First-principles data

HSE run on ZnxSn1−xSe (x = 0.629) in F-43m, disordered solid solution (remark: The cell didn't keep the structure that is given, since its atoms moved up to 2.2 Å from their sites, so its values are those of a distorted form) finished: calculated band-gap energy = 1.6 eV
HSE run on Sr2CaBi2Cu2O8 (Bi2212) in I4/mmm finished: calculated band-gap energy = 0.0 eV
GW (G₀W₀@r2SCAN) run on trigonal K3YV2O8 in P-3m1 finished: calculated band-gap energy = 6.0 eV
r²SCAN run on trigonal FrRb2NaRu2O8 in P-3m1 finished: calculated band-gap energy = 1.3 eV